- NiAlO3 (#161), on the lattice of TiNiO3: PBEsol+DMFT Sommerfeld coefficient γ 18.325 mJ/(mol K²)